DFT results

| Formula | Symmetry | Case | Theory | Result |
|---|---|---|---|---|
| tetragonal HgMgSi$_{2}$P$_{4}$ | I$\bar{4}$, No. 82 | Au interstitial ($\mathrm{Au_{i}}$) | the study of a defect (r2SCAN, against HSE06's band edges) | defect formation energy at mid-gap under the most favorable growth conditions 1.70 eV; formation energy of the interstitial with the Fermi level at midgap, referenced to the pure element 1.35 eV |
| chalcopyrite ZnGeSb$_{2}$ | - | K interstitial ($\mathrm{K_{i}}$) | the study of a defect (r2SCAN, against HSE06's band edges) | defect formation energy at mid-gap under the most favorable growth conditions 2.61 eV; formation energy of the interstitial with the Fermi level at midgap, referenced to the pure element 1.33 eV |
| wurtzite InP | P6$_{3}$mc, No. 186 | Cl interstitial ($\mathrm{Cl_{i}}$) | the study of a defect (r2SCAN+rVV10, against HSE06's band edges) | defect formation energy at mid-gap under the most favorable growth conditions 2.40 eV; formation energy of the interstitial with the Fermi level at midgap, referenced to the pure element 0.68 eV |
| tetragonal lead sulfide PbS$_{2}$ | I4/mcm, No. 140 | H interstitial ($\mathrm{H_{i}}$) | the study of a defect (r2SCAN, against HSE06's band edges) | defect formation energy at mid-gap under the most favorable growth conditions 1.56 eV |